DFT results

r2SCAN meta-GGA run on TaNb2B6 [P6/mmm], (10-13) surface, ending in 3 B over TaNb2 finished: tensile surface stress τ averaged over in-plane directions = 4.9 N/m
r2SCAN meta-GGA run on orthorhombic PrCuSn2 [Cmcm], (131) facet, top layer Cu, then Sn finished: tensile surface stress τ averaged over in-plane directions = 1.7 N/m
r2SCAN meta-GGA run on tetragonal Sr2AgCuO4 [P4/mmm], (111) facet, top layer O, then Sr2AgCuO2 finished: tensile surface stress τ averaged over in-plane directions = 1.1 N/m
r2SCAN+rVV10 run on orthorhombic SbN2F5 [Immm], (001) facet, top layer 2 F, then SbN2F finished: tensile surface stress τ averaged over in-plane directions = 0.0 N/m
r2SCAN meta-GGA run on rhombohedral MgIn2N2 [R-3m], (10-11) facet, top layer In, then N finished: tensile surface stress τ averaged over in-plane directions = 1.1 N/m
r2SCAN meta-GGA run on L21 Au2ZrIn, (100) facet, top layer half a plane of Au, then ZrIn finished: tensile surface stress τ averaged over in-plane directions = 1.4 N/m
r2SCAN+rVV10 run on tetragonal Sr2RhN [P4/mmm], (001) facet, top layer half a plane of Rh, then Sr2N finished: tensile surface stress τ averaged over in-plane directions = 0.4 N/m
r2SCAN meta-GGA run on hexagonal YSc2Mg6 [P6/mmm], (10-10) facet, top layer ScMg2, then YMg2 finished: tensile surface stress τ averaged over in-plane directions = 0.6 N/m
r2SCAN meta-GGA run on triclinic Ho2Cu(SO4)2(TeO3)2 [P-1], (010) facet, top layer O, then O and Te (remark: 4f levels left out) finished: tensile surface stress τ averaged over in-plane directions = 0.1 N/m
r2SCAN meta-GGA run on rhombohedral AgCoS2 [R-3m], (01-12) facet, top layer S, then AgCo finished: tensile surface stress τ averaged over in-plane directions = 0.1 N/m
r2SCAN meta-GGA run on alpha-gadolinium, (10-11) facet, top layer Gd, then Gd finished: tensile surface stress τ averaged over in-plane directions = 0.9 N/m
r2SCAN meta-GGA run on L21 Ni2ZrIn, (100) facet, top layer half a plane of Ni, then ZrIn finished: tensile surface stress τ averaged over in-plane directions = 1.3 N/m
r2SCAN+rVV10 run on orthorhombic DySI [Pmmn], (013) facet, top layer I, then Dy, I, S, S and Dy (remark: 4f levels left out) finished: tensile surface stress τ averaged over in-plane directions = 0.2 N/m